| compound | symmetry | case | method | result |
|---|---|---|---|---|
| Mn3Co4Al | Cmmm | +2.25% biaxial strain in the (001) plane | GGA-PBEsol | longest distance from Mn to its first shell of neighbours 2.450 Å; strain normal to the (001) plane -2.182 % |
| MnNi10 | C2/m, no. 12 | +1.2% uniaxial strain along [010] | GGA-PBEsol | longest distance from Mn to its first shell of neighbours 2.480 Å; mean transverse strain -0.425 % |